Task: estimate the PET-OMAD-S (machine-learned potential) result for BAlPSb (P3m1, No. 156).
Answer: bulk modulus K 87 GPa

Task: estimate the MACE-MPA-0 (machine-learned potential) result for TaNbRu2 (P4/mmm).
Answer: bulk modulus K 202 GPa

Task: estimate the DFT-r2SCAN result for NbTaCo6 (P-6m2).
Answer: average DOS within approximately ±0.2 eV of the Fermi level 0.784 states/eV per atom

Task: estimate the r2SCAN+U fit to orders result for AgFe2OF5 (Imm2) (transition: Néel).
Answer: mean-field T_N from exchange constants fitted to magnetic orderings 822 K, Weiss constant from a fit to ordered spin states -869 K, magnon bandwidth from energy mapping 80 meV and spin-wave velocity (total-energy mapping) 28.2 km/s

Task: estimate the DFT-PBEsol result for Sr₂Mg₃PdZn₄ (Pmm2, No. 25).
Answer: ΔE_f -0.3 eV/atom

Q: What does DFT-PBE give for Cs₄EuBeTe₄ (I222, No. 23)?
A: The largest atom-resolved magnetic moment is 6.85 μB, the volume magnetization μ_0M is 0.17 T and the energy of the lowest non-ferromagnetic order relative to the ferromagnetic state is 0.0 meV per magnetic atom.

Task: estimate the HSE06@PBE result for rhombohedral KNbO₃ (-1.5% isotropic strain within the (0001) plane).
Answer: calculated band gap 3.9 eV

Task: estimate the PET-OMAD-S (machine-learned potential) result for BeTiSi (P6₃/mmc, No. 194).
Answer: elastic stiffness coefficient c44 122.6 GPa, Poisson's ratio (Voigt–Reuss–Hill average) 0.237, longitudinal sound velocity v_l (polycrystalline) 7.811 km/s, transverse sound velocity v_t of the polycrystalline aggregate 4.587 km/s and θ_D^el 656.2 K

Q: What does DFT-r2SCAN give for Ba₂FeReO₆ (P6₃mc, No. 186)?
A: The energy above the convex hull of competing phases is 27 meV atom⁻¹ and the density of states at the Fermi level is 0.28 per eV per atom.

Task: estimate the PBEsol+DMFT at 600 K with a fixed double counting, paramagnetic result for MnNi₃Be₂ (P4/mmm, No. 123) (double counting: fixed, kelvin: 600).
Answer: paramagnetic DMFT band gap 0.0 eV, largest PM-state long-lived site magnetic moment along one axis calculated with DMFT 3.3 μB and maximum root-mean-square z component of the instantaneous local moment in DMFT 3.52 μB

Q: What does DFT-PBE give for Rb₄ZnO₃ (P1̄, No. 2)?
A: The calculated band gap is 1.4 eV.

Q: What does PET-MAD-S 1.6 (machine-learned potential) give for Hf₂AuCuSi₄ (P4̄m2, No. 115)?
A: The bulk modulus K is 129 GPa.

Q: What does DFT-PBEsol give for GaAlP₂ (P3m1, No. 156)?
A: The lowest Γ-point phonon frequency excluding acoustic modes (imaginary reported as negative) is 85.77 cm-1 and the mean clamped-ion dielectric constant is 9.447.

Task: estimate the DFT-PBE result for Cs₃KCl₄ (Pm3̄m, No. 221).
Answer: average volume per atom 42 Å3/atom

Task: estimate the DFT-r2SCAN result for Sr₃Bi₂Si₃O₁₂ (Ia3̄d, No. 230).
Answer: net magnetization 0.0 μ_B/atom

Q: What does PBEsol+DMFT at 600 K, paramagnetic give for Rb2MnCl4 (I4/mmm) (double counting: following, kelvin: 600)?
A: The E_g (DMFT, paramagnetic) is 4.6 eV, the largest PM-state long-lived site magnetic moment along one axis calculated with DMFT is 4.9 μB and the maximum root-mean-square z component of the instantaneous local moment in DMFT is 4.87 μB.